DFT results

| Compound | Space group | Method | Result |
|---|---|---|---|
| tetragonal Ag$_{2}$Ba$_{2}$In | P4/mbm, No. 127 | r²SCAN | resistivity times mean free path along worst axis 19.6 ×10⁻¹⁶ Ω m² |
| NaCrPu2N4 | Cmcm | r²SCAN | resistivity times mean free path along worst axis 118 ×10⁻¹⁶ Ω m²; spin polarisation of current 100 % |
| tetragonal Al$_{8}$Cr$_{4}$Ho | I4/mmm, No. 139 | r²SCAN | resistivity times mean free path along worst axis 62.2 ×10⁻¹⁶ Ω m² |
| tetragonal AuBaGaGe$_{2}$ | I$\bar{4}$m2, No. 119 | r²SCAN | resistivity times mean free path along worst axis 31.6 ×10⁻¹⁶ Ω m² |
| tetragonal Ag$_{3}$RhY$_{4}$ | P4/mmm, No. 123 | r²SCAN | resistivity times mean free path along worst axis 13.8 ×10⁻¹⁶ Ω m² |
| orthorhombic Ag$_{6}$Mg$_{5}$Ni | Immm, No. 71 | r²SCAN | resistivity times mean free path along worst axis 12.1 ×10⁻¹⁶ Ω m² |
| rhombohedral HfN$_{2}$Y | R$\bar{3}$m, No. 166 | r²SCAN | resistivity times mean free path along worst axis 12.9 ×10⁻¹⁶ Ω m² |
| tetragonal DyOs$_{2}$Si$_{2}$ | I4/mmm, No. 139 | r²SCAN | resistivity times mean free path along worst axis 14.1 ×10⁻¹⁶ Ω m² |
| Ca3Ga5Al6 | Pmmn | r²SCAN | resistivity times mean free path along worst axis 75.1 ×10⁻¹⁶ Ω m² |
| rhombohedral Ag$_{2}$Mg$_{4}$Pt | R$\bar{3}$m, No. 166 | r²SCAN | resistivity times mean free path along worst axis 16.9 ×10⁻¹⁶ Ω m² |
| monoclinic Nb$_{4}$Rh$_{2}$Ta$_{5}$ | C2/m, No. 12 | r²SCAN | resistivity times mean free path along worst axis 20.1 ×10⁻¹⁶ Ω m² |
| rhombohedral BaLaS$_{2}$ | R$\bar{3}$m, No. 166 | r2SCAN+rVV10 | resistivity times mean free path along worst axis 21.1 ×10⁻¹⁶ Ω m² |
| SrAu2Ge2 | P4/nmm | r²SCAN | resistivity times mean free path along worst axis 25.1 ×10⁻¹⁶ Ω m² |
| Zr12Al3Sb | Pmmm | r²SCAN | resistivity times mean free path along worst axis 19.7 ×10⁻¹⁶ Ω m²; spin polarisation of current 18 % |
| monoclinic FHIn | C2/m, No. 12 | r2SCAN+rVV10 | resistivity times mean free path along worst axis 200 ×10⁻¹⁶ Ω m² |
| rhombohedral Au$_{3}$Zn$_{3}$Zr$_{2}$ | R3m, No. 160 | r²SCAN | resistivity times mean free path along worst axis 25.3 ×10⁻¹⁶ Ω m² |